Crystal, Symmetry, Case, experiment, Functional, Néel temperature from linear-response theory [K]
Fe₂O₃, "Pnnm, no. 58", transition: Néel, "Fe2O3 (α, R-3c): Néel temperature 950 K (to weak ferromagnet)", "PBE+U linear response, Monte Carlo", 727
ZrMnAs₂, "I4̄2d, no. 122", -, -, "r²SCAN linear response, Monte Carlo", 164
LaNd₃Fe₄O₁₂, "Pm, no. 6", -, -, "r²SCAN linear response, Monte Carlo", 645
MgV₂Te₂Se, "Ama2, no. 40", -, -, "r²SCAN linear response, Monte Carlo", 303